EAM (force field) gives cubic TiMo3 in Pm-3n a cell volume V (8 atoms) of 130.8 Å³.

PET-OMat-S (machine-learned potential) gives cubic FeIr3Ga4 in Im-3m a unit cell volume (Z = 2) of 220.3 Å³.

r²SCAN predicts that trigonal Cu2GeS3 in P31m has a cell volume of 221.9 Å³ and a number of formula units Z of 2.

r²SCAN predicts that hexagonal CaLaRh4Sn2 in P-6m2 has a unit cell volume (8 atoms) of 164.2 Å³.

r²SCAN gives hexagonal Ta2IrGa3 in P63/mmc a unit cell volume (Z = 2) of 182.0 Å³.

LDA predicts that cubic Ag2WO4 has a volume of the unit cell of 758.2 Å³, a number of atoms in the cell of 56 and a volume per atom of 13.54 Å³.

r2SCAN+rVV10 predicts that rhombohedral La6YBiO12 in R-3 has a conventional cell volume (hexagonal axes) of 1059 Å³, a number of atoms in the cell of 60 and a volume per atom of 17.65 Å³.

r²SCAN gives orthorhombic SrPtIn4 in Cmcm a unit cell volume (Z = 4) of 590.9 Å³.